First-principles data

Zr2LaAg3 (P4/mmm) | BEEF-vdW | formation enthalpy: -0.01 eV per atom
V4InGaC2 (P-6m2) | r2SCAN | per-atom electron population of the occupied Ga(4s) states: 1.2 | centroid of the occupied Ga 4s PDOS (EF = 0): -6.57 eV | per-atom electron population of the occupied Ga(4p) states: 2.3 | centroid of the occupied Ga 4p PDOS (EF = 0): -3.39 eV | per-atom electron population of the occupied C(2p) states: 3.3 | centroid of the occupied C 2p PDOS (EF = 0): -4.65 eV